Calculated properties

## orthorhombic strontium iodide (Pnma)
the RPA on a second structure type (on r2SCAN's orbitals) results
relative energy of the rutile phase in the random-phase approximation: 34 meV per atom
unsigned energy difference vs. the rutile (C4) structure type within the RPA: 34 meV per atom